First-principles data

[r²SCAN] AlN, Sc_Al-V_Al pair (remark: Sc_Al–v_Al can rearrange into a lower defect; v_Al can rearrange into a lower defect): binding energy Eb (Sc_Al^0 + V_Al^+1 → (Sc_Al-V_Al)^+1, > 0 is attractive) = -0.04 eV, binding energy Eb (Sc_Al^0 + V_Al^0 → (Sc_Al-V_Al)^0, > 0 is attractive) = 0.03 eV, binding energy Eb (Sc_Al^0 + V_Al^-1 → (Sc_Al-V_Al)^-1, > 0 is attractive) = 0.24 eV, binding energy Eb (Sc_Al^0 + V_Al^-2 → (Sc_Al-V_Al)^-2, > 0 is attractive) = 0.22 eV, binding energy Eb (Sc_Al^0 + V_Al^-3 → (Sc_Al-V_Al)^-3, > 0 is attractive) = 0.32 eV